ordered Y2Se0.5Te2.5 [C2/m]
functional: GGA-PBEsol
lowest q = 0 optical phonon frequency ν_opt (minus sign if imaginary): 40.67 cm⁻¹

Sc4RhTe [Pnma]
functional: r²SCAN
average Bader charge of Sc: 1.24 e
average Bader charge of Rh: -3.12 e
average Bader charge of Te: -1.85 e

ZrMo2Mn9 [Cm]
functional: r²SCAN
average Bader volume of Zr: 14.9 Å3
average Bader volume of Mo: 17.2 Å3
average Bader volume of Mn: 13.4 Å3

Li3MnPdO6 [C2]
functional: HSE06
calculated direct band gap: 0.45 eV

PbPoO3 [R3c]
functional: HSE06
calculated electronic band gap: 3.7 eV

ordered Zr1.5Ti1.5Te2 [Amm2]
functional: r²SCAN+D3(BJ)
lowest q = 0 optical phonon frequency ν_opt (minus sign if imaginary): 64.54 cm⁻¹

ordered MgTe0.25Se0.75 [R3m], Al(Mg) center, site 3a at 0 0 0, in the growth that favours it most
functional: r²SCAN+rVV10 with HSE06 band edges
remark: further charges may be stable
charge-state +1 formation energy (E_F at the VB maximum): -1.41 eV
charge-state -1 formation energy (E_F at the VB maximum): 3.49 eV

Ca2TeO5 [C2/c]
functional: r²SCAN
remark: without LO-TO splitting
highest optical phonon frequency at Γ: 720 cm⁻¹

TiSnSSe3 [Pm], nanosheet, 2 layers
functional: r²SCAN+D3(BJ)
electronic DOS in a window of about ±0.2 eV centered on the Fermi energy: 0.186 states/eV per atom

rock salt lead monoselenide [Fm-3m], +2.25% shear strain between [110] and [001]
functional: GAM
calculated electronic band gap: 0.3 eV
measured: unstrained PbSe (halite, Fm-3m): band gap 0.26 eV (298 K)

BaHfSb2O8 [C2/m], +1.5% biaxial strain in the (001) plane
functional: r²SCAN
E(ε) − E(0): 2.051 meV/atom
average in-plane stress (tensile positive): 1.512 GPa

Sr3Si2P4 [C2/c], electrons
functional: HSE06 + spin-orbit coupling
maximum PF/τ at 600 K: 25 ×10¹⁰ W/(m K² s)
maximum PF/τ at 900 K: 41 ×10¹⁰ W/(m K² s)

LaSn2Sb [P4/mmm]
functional: HSE06
calculated electronic band gap: 0.0 eV

Gd3ONS2 [C2/m]
functional: r²SCAN
calculated electronic band gap: 2.3 eV

Pd2PtZn5 [I4/mmm]
functional: r²SCAN
absorptive part of the interband relative permittivity at 0.5 eV: 104
absorptive part of the interband relative permittivity at 0.75 eV: 65
absorptive part of the interband relative permittivity at 1 eV: 60
absorptive part of the interband relative permittivity at 1.25 eV: 29
absorptive part of the interband relative permittivity at 1.5 eV: 16
absorptive part of the interband relative permittivity at 2 eV: 7.8

NiRhIr2 [I-4m2]
functional: r²SCAN
site-resolved magnetic moment (Ni): 0.71 Bohr magnetons
site-resolved magnetic moment (Rh): 0.19 Bohr magnetons

monolayer GeSe on TiN(100)
functional: r²SCAN+rVV10
unrelaxed work of adhesion: 0.943 J/m²
vertical separation d_z at the interface: 2.85 angstrom
contact work function: 2.82 eV
VL shift on addition of the two-dimensional layer: 0.795 eV

Ag2InBO4 [I-4]
functional: r²SCAN+rVV10
calculated smallest valence-to-conduction band gap at the same k-point: 0.588 eV

Ni(100) [Fm-3m]/BaSrTi2O6(110) [I4mm] [perovskite (100)]
functional: r²SCAN+rVV10
minimum distance across the interface d_min: 1.93 angstrom
interface dipole Δ: 0.739 eV

rutile SnO2 [P42/mnm], interstitial Mg
functional: HSE06
remark: further charges may be stable
(2+/+) level's depth below the conduction band minimum: 0.10 eV
(+/0) level's depth below the conduction band minimum: 0.03 eV

Lu2Ti1.8Sn0.2O7 [Fd-3m], chemically disordered alloy
functional: r²SCAN
remark: The cell didn't keep the structure that is given, since the atoms of one kind of site moved 0.20 Å together, so its values are those of a distorted form
E_mix: 0.9 meV/atom
ΔH_mix/[x(1 − x)]: 0.053 eV per shared site
D_calc: 7.48 g/cm^3
volume expansion relative to Vegard's rule: 0.7 %

stannous monofluorophosphate (SnPO3F) [P2_1/c], F(O) center, site 4e at 0.24 0.58 0.98
functional: HSE06
(+/−) level relative to the valence band maximum: 2.85 eV
(+/−) level's depth below the conduction band minimum: 1.61 eV

Pt3Sn(111)/HfSiO4(101) (zircon type) interface
functional: r²SCAN+rVV10
remark: this method failed a lab check: a work of adhesion's change between two substrates
work of interfacial separation per unit area: 1.36 J/m²
work of adhesion (limited to the metal's work of cohesion): 1.36 J/m²
wetting angle θ: 102 deg

SrPtSn2Si [I4mm]
functional: r²SCAN
unscreened Drude plasma energy: 4.13 eV
minimum unscreened ħω_p over polarizations: 4.01 eV
lowest plasmon energy: 13.30 eV
solar absorptance of an opaque sample: 42 %
visible transmittance T_vis at a film thickness of 10 nm: 21 %
hyperbolic spectral bandwidth Δ(ħω): 0.00 eV

full-Heusler Ba2AuSb
functional: r²SCAN+rVV10
calculated direct band gap: 1.20 eV

VRe2N2 [P63/mmc], (10-10) surface
functional: r²SCAN
electron work function: 5.3 eV

Ti3Fe4Si4 [Immm]
functional: r²SCAN
elastic stiffness C44: 92.9 GPa
elastic stiffness C55: 108 GPa
elastic stiffness C66: 112 GPa

Sr3BiO6 [R-3]
functional: r²SCAN
free-carrier plasma frequency: 0.99 eV
rms band velocity at the Fermi level: 0.93 ×10⁵ m/s
ρλ: 49.3 ×10⁻¹⁶ Ω m²
minimum plasma frequency: 0.89 eV
maximum plasma frequency: 1.03 eV
best-axis ρλ: 45.8 ×10⁻¹⁶ Ω m²

ordered GeSe0.875S0.125 [P-1], Se(i) center
functional: r²SCAN+rVV10 with HSE06 band edges
remark: further charges may be stable
(0/2−) level relative to the valence band maximum: 0.87 eV
(0/2−) level's depth below the conduction band minimum: 0.54 eV

high-pressure δ-divanadium pentoxide, mobile electrons
functional: HSE06 + spin-orbit coupling
maximum PF/τ at 300 K: 15 ×10¹⁰ W/(m K² s)
maximum PF/τ at 600 K: 32 ×10¹⁰ W/(m K² s)
maximum PF/τ at 900 K: 50 ×10¹⁰ W/(m K² s)

TaRu3 [Pm-3m]
functional: r²SCAN
DOS at E_F with SOC: 1.03 per eV per atom
E_coh with spin-orbit coupling: 6.66 eV/atom

Sr2ZnN2 [I4/mmm], at 300 K
functional: r²SCAN
intragranular κ_lat along the a axis (grain size 100 nm): 4.7 W/(m K)
intragrain lattice thermal conductivity along b for a grain size of 100 nm: 4.7 W/(m K)
c-axis κ_ph within one 100 nm crystallite: 6.0 W/(m K)